{"formula": "BiSbIn2O6", "sg": "Pmn21", "xc": "DFT (r2SCAN)", "volume of the conventional unit cell (Z = 2) [Å³]": 272.2, "volume per atom [Å³]": 13.61}
{"formula": "Ni₄SnAs₃", "sg": "#63", "xc": "DFT (r2SCAN)", "cell volume V [Å³]": 472.6, "number of atoms in the cell": 32}
{"formula": "CaYNiF₇", "sg": "#4", "xc": "r2SCAN+U", "unit-cell volume [Å³]": 1022, "number of atoms in the cell": 80}
{"formula": "tetragonal CsO₂", "xc": "MACE-MPA-0 (machine-learned potential)", "unit-cell volume (Z = 2) [Å³]": 146.4}